crystal, space group, case, functional, result
gallium phosphide, -, [110]–[001] shear strain: +4.5%, PET-MAD-S 1.6 (machine-learned potential), frequency of the lowest Γ-point optical mode (negative values denote imaginary frequencies) 341.5 cm-1
Rb2NaCrF5, P4/mmm, -, r2SCAN+U, calculated density 3.66 g/cm3; ΔE vs. competing phases 101 meV per atom